Within r2SCAN meta-GGA, LiYZr<sub>2</sub>O<sub>6</sub> (lithium yttrium zirconium oxide) [Pca2<sub>1</sub>] is found to have a unit cell volume (40 atoms) of 488.4 Å³.
RbBa2IO6 [R-3] was studied in r2SCAN meta-GGA, where its conventional cell volume (hexagonal axes, Z = 3) equals 518.1 Å³.
Rb3AgI2 [Immm] was studied in HSE06 hybrid DFT, where its cell volume (12 atoms) equals 621.7 Å³ and its volume per atom equals 51.81 Å³.
Within r²SCAN+D4, graphite (C) [P6<sub>3</sub>/mmc] is found to have a unit cell volume (4 atoms) of 35.20 Å³.
Within r2SCAN meta-GGA, intermetallic NbPdCu<sub>4</sub> [F-43m] is found to have a volume of the conventional unit cell of 309.4 Å³ and a number of atoms in the cell of 24.
Within HSE06 hybrid DFT, K2Cu2STe [Amm2] is found to have a unit cell volume (12 atoms) of 387.8 Å³ and a volume per atom of 32.31 Å³.
Within r²SCAN+rVV10, SbOBF<sub>4</sub> [P2<sub>1</sub>] is found to have a cell volume (14 atoms) of 207.2 Å³.
intermetallic PtAg<sub>2</sub>Cu<sub>3</sub> [P4mm] was studied in EAM (force field) (remark: doubtful: it relaxed to a cell whose proportions differ from the given one's by over 8%), where its unit cell volume equals 84.41 Å³ and its number of formula units Z equals 1.
Within rev-vdW-DF2, GeTe<sub>2</sub> [P2<sub>1</sub>/c] is found to have a volume of the unit cell (Z = 4) of 379.7 Å³.
Within rev-vdW-DF2, KO [P63/mmc] is found to have a unit-cell volume of 142.9 Å³ and a number of atoms in the cell of 8.
CdZnNaKSbAs [P3m1] was studied in PET-OMAD-S (machine-learned potential), where its unit cell volume equals 162.4 Å³ and its number of formula units Z equals 1.
BaZn3(NH2)3ClF4 [P1] was studied in r2SCAN meta-GGA, where its unit cell volume (18 atoms) equals 253.6 Å³.
Sc<sub>6</sub>Sn<sub>2</sub>BiTe<sub>3</sub> (scandium tin bismuth telluride) [C2/m] was studied in r²SCAN+rVV10, where its conventional cell volume equals 615.4 Å³ and its number of formula units Z equals 2.
Within DFT (PBEsol), Ba<sub>2</sub>SnZrO<sub>6</sub> (barium tin zirconium oxide) [P4/mmm] is found to have a cell volume V (Z = 1) of 144.3 Å³.
RbPbCl3 [R-3c] was studied in r2SCAN meta-GGA, where its unit cell volume (hexagonal axes) equals 1029 Å³ and its number of formula units Z equals 6.
Within r2SCAN meta-GGA, intermetallic TiPt<sub>8</sub> [I4/mmm] is found to have a cell volume (Z = 2) of 273.6 Å³.
Within DFT (PBEsol), Li<sub>2</sub>TaVO<sub>6</sub> (lithium tantalum vanadium oxide) [R3] is found to have a volume of the unit cell (hexagonal axes) of 297.0 Å³ and a number of formula units Z of 3.
Mg3Cd2HgSe6 [P3m1] was studied in DFT-LDA, where its unit cell volume equals 316.1 Å³ and its number of formula units Z equals 1.
C16 Zr2Ni [I4/mcm] was studied in EAM (force field), where its cell volume equals 213.4 Å³ and its number of atoms in the cell equals 12.
Within r2SCAN meta-GGA, intermetallic Cu<sub>4</sub>Ag [I4/m] is found to have a unit cell volume (Z = 2) of 126.5 Å³.
intermetallic VRh<sub>4</sub>Pt<sub>2</sub> [C2/m] was studied in r2SCAN meta-GGA, where its unit cell volume equals 196.1 Å³ and its number of atoms in the cell equals 14.
Within MACE-MPA-0 (machine-learned potential), intermetallic W<sub>2</sub>IrCo [I4/mmm] is found to have a unit-cell volume (8 atoms) of 112.6 Å³.
Within DFT (PBEsol), Rb2ZnGeSe4 [I-42m] is found to have a volume of the conventional unit cell (Z = 2) of 436.2 Å³.
Within r²SCAN+rVV10, K5Ti6Te12 [C2/m] is found to have a volume of the unit cell (Z = 2) of 1395 Å³.